Calculated properties

Crystal	Space group	Theory	Rh 4d partial density of states at the Fermi level per eV per Rh atom	Ge 4s partial density of states at the Fermi level per eV per Ge atom	Ge 4p partial density of states at the Fermi level per eV per Ge atom
Rh₃Mg₂Ge	Cmmm	DFT-r2SCAN	0.30	0.019	0.12